Simulation summary

1. Ra2LuAg5S6 (C2/m, monoclinic): r2SCAN convex hull distance ΔE_hull 0.0 meV atom⁻¹, E_coh 3.99 eV per atom, mass per unit volume 6.79 g cm⁻³, SOC-corrected formation energy -1.174 eV per atom
2. VPd14Al (P4/mmm, tetragonal): r2SCAN local magnetic moment on V 1.56 μB
3. La4InSbN (Cmcm): r2SCAN+rVV10 net μ_spin (SOC) 0.82 μB per formula unit
4. Ba3SiBr2 (C2/m, monoclinic): r2SCAN+rVV10 electron mass 6° off the a-axis 0.38 m₀, electron effective mass me* at 6° from the (001) normal 0.41 m₀, effective electron mass in the b direction 0.43 m₀
5. CaIrTeO6 (P-31c): r2SCAN electric field gradient Vzz at Ca -1.43 ×10²¹ V/m², EFG asymmetry parameter η at the Ca site 0.78, modulus of the calcium nuclear quadrupole coupling e²Qq/h 1.41 MHz, highest-frequency Ca NQR line 0.283 MHz, electric field gradient Vzz at Te 10.1 ×10²¹ V/m², EFG asymmetry parameter η at the Te site 0.08
6. AgAuP3(001) slab (C2/m, monoclinic), terminated by a half layer of Ag over P: r2SCAN workfunction 5.0 eV
7. ScRuP (P-62m, hexagonal), electron carriers: r2SCAN with spin–orbit coupling (remark: The undoped crystal's own electrons and holes change the coefficient by 10 μV/K or more up to 10²¹ per cm³ at 300 K, up to 10²¹ at 600 K and up to 10²¹ at 900 K, and the second set's often at heavier doping and lower temperature too. Those values, of which some even have their sign reversed, hang on the overlap, and on giving electrons and holes the same relaxation time. r2SCAN can close a real gap. HSE06 gives these bands no gap) Seebeck coefficient α for a doping density of 1e+18/cm³ at 600 K -1 μV K⁻¹, Seebeck coefficient α for a doping density of 1e+19/cm³ at 600 K -1 μV K⁻¹, Seebeck coefficient α for a doping density of 1e+20/cm³ at 600 K -1 μV K⁻¹, Seebeck coefficient α for a doping density of 1e+21/cm³ at 600 K 1 μV K⁻¹
8. La2RhPdAs2O2 (P-4m2, tetragonal): r2SCAN small-sphere absorption in water over the 400–700 nm range 12 μm²/μm³, small-sphere absorption in water over the 700–1350 nm range 14 μm²/μm³
9. ZrSi2 (010) [Cmcm] contact to CdTe (110) [F-43m]: r2SCAN+rVV10 with HSE06 band edges (remark: this method failed a lab check: a barrier's change between two metals on one substrate) ΦBn 0.20 eV, ΦBp 1.09 eV
10. Al4PAs2Sb (R3m, rhombohedral): MACE-MPA-0 (machine-learned potential) wavenumber of the lowest-lying optical phonon at the Brillouin zone centre (negative if imaginary) 50.49 cm^-1
11. CaxSr1−xV4O9 (x = 0.625) (P4/n, tetragonal), chemically disordered alloy: r2SCAN+U volume per atom 13 A^3/atom
12. SrScPt2Ga2 (P-3m1, trigonal): vdW-DF2 volume per atom 23 A^3/atom
13. Tl2Pb3O4 (C2/c): r2SCAN mass per unit volume 7.96 g cm⁻³, decomposition energy (negative if stable) 33 meV atom⁻¹, E_coh 3.68 eV per atom
14. L12-ordered CrPt3: r2SCAN N(E) within ~0.2 eV of EF 1.220 states/eV per atom, Fermi-surface average of vF 3.386 10⁵ m/s, near-EF spin polarization 50.63 %, largest atomic spin magnetic moment 3.178 μB [lab value: ordered moment 2.22 μB (for Cr, 300 K, ordered alloy)]
15. CoNi2Pd3 (Pmmn, orthorhombic): r2SCAN electric field gradient Vzz at Co -2.89 ×10²¹ V/m², EFG asymmetry parameter η at the Co site 0.69, modulus of the cobalt nuclear quadrupole coupling e²Qq/h 29.4 MHz, highest-frequency Co NQR line 5.98 MHz, electric field gradient Vzz at Ni -1.63 ×10²¹ V/m², EFG asymmetry parameter η at the Ni site 0.18
16. Sc5Pd2Pt5 (C2/m, monoclinic): r2SCAN density of states at the Fermi energy including spin-orbit interaction 0.51 per eV per atom
17. C24H16Mo3N4O9 (C2): HSE06 computed smallest direct gap 3.36 eV, computed E_gap with SO coupling 3.31 eV
18. Pt3AgGa2 (P4/mmm, tetragonal): r2SCAN electric field gradient Vzz at Ag -1.63 ×10²¹ V/m², EFG asymmetry parameter η at the Ag site 0.00, electric field gradient Vzz at Ga -3.19 ×10²¹ V/m², EFG asymmetry parameter η at the Ga site 0.00, modulus of the gallium nuclear quadrupole coupling e²Qq/h 13.2 MHz, highest-frequency Ga NQR line 6.60 MHz
19. Ca3B2N4 (Pnnm): r2SCAN shifted to the HSE06 gap static refractive index n(0) 1.98, ε∞ 3.91, refractive index at 589 nm 2.04, birefringence in the long-wavelength limit 0.033, birefringence at 589 nm 0.037, Vd 24
20. TbFe2Ge2 (I4/mmm, tetragonal): r2SCAN bare intraband plasma frequency ħω_p 3.93 eV, smallest principal Drude plasma energy ħω_p 3.72 eV, ħω of the lowest plasmon 16.48 eV, −ε′/ε″ (633 nm) 0.05, solar-weighted absorptance of an optically thick sample 48 %, daylight transmission at 10 nm thickness 33 %
21. Ag4Sb3Se8 (R-3m, rhombohedral): r2SCAN+rVV10 bare intraband plasma frequency ħω_p 2.54 eV, smallest principal Drude plasma energy ħω_p 2.45 eV, ħω of the lowest plasmon 0.97 eV, above-plasmon transparency window width 0.00 eV, solar-weighted absorptance of an optically thick sample 62 %, daylight transmission at 10 nm thickness 41 %
22. Pd12AgAl3 (P4/mmm, tetragonal): r2SCAN nearest-neighbour Pd–Al distance 2.70 Å, nearest-neighbour Pd–Pd distance 2.71 Å, nearest-neighbour Pd–Ag distance 2.77 Å
23. Co2IrGa3 (P4/mmm, tetragonal): r2SCAN plasma energy 4.51 eV, rms band velocity at the Fermi level 6.32 ×10⁵ m/s, λ × ρ0 16.0 ×10⁻¹⁶ Ω m², ħω_p,min 3.34 eV, ħω_p (max) 4.99 eV, product of bulk resistivity and mean free path (ρ0λ) along the optimal axis 12.7 ×10⁻¹⁶ Ω m²
24. Bi3SbSe8 (P1, triclinic): MS-PBEl (remark: doubtful: it includes the strain energy of another functional's geometry) energy relative to the composition-weighted average of SbSe2 and BiSe2 in their C2/m forms 1.127 meV atom⁻¹
25. hanawaltite (Hg7O3Cl2), +2% biaxial strain in the (001) plane: r2SCAN+D4 strain energy per atom 4.357 meV atom⁻¹, avg. in-plane stress (+ = tension) 1.589 GPa
26. MgCd2Hg2Se5 (I-4m2, tetragonal): r2SCAN+rVV10+SOC electron effective mass 0.06 m₀
27. CsNp(AsO4)2 (P-3, trigonal): r2SCAN DOS effective mass md* of the conduction band 8.2 m₀, 300 K effective density of conduction-band states NC 5.9e+20 cm^-3, energy offset of the next same-spin conduction band 0.00 eV, E_CBM(opposite spin) − E_CBM 0.63 eV, effective mass of holes 37 m₀, hole DOS mass mdh 12 m₀
28. CaScGaS4 (Imma, orthorhombic): r2SCAN maximum phonon frequency 409 cm^-1, frequency of the uppermost LO branch as q → 0 409 cm^-1, ⟨ωph⟩ 216 cm^-1, Debye characteristic temperature from the first moment of the phonon spectrum 415 K, largest gap in the phonon spectrum 0 cm^-1, zero-point energy correction 40.2 meV atom⁻¹
29. TaNiIrPt (I-4m2, tetragonal): r2SCAN nearest-neighbour Ni–Ir distance 2.71 Å, nearest-neighbour Ta–Ir distance 2.71 Å, nearest-neighbour Ta–Pt distance 2.71 Å
30. CaTi11O20 (P-1, triclinic): r2SCAN+U electric field gradient Vzz at Ca -1.86 ×10²¹ V/m², EFG asymmetry parameter η at the Ca site 0.07, modulus of the calcium nuclear quadrupole coupling e²Qq/h 1.84 MHz, highest-frequency Ca NQR line 0.393 MHz
31. YLF (I41/a, tetragonal): r2SCAN+D3 enthalpy of formation -4.1 eV per atom
32. BaZnMnSe3 (Cmcm, orthorhombic): r2SCAN+rVV10 electric field gradient Vzz at Ba -0.83 ×10²¹ V/m², EFG asymmetry parameter η at the Ba site 0.66, modulus of the barium nuclear quadrupole coupling e²Qq/h 4.74 MHz, highest-frequency Ba NQR line 2.53 MHz, electric field gradient Vzz at Zn -2.61 ×10²¹ V/m², EFG asymmetry parameter η at the Zn site 0.53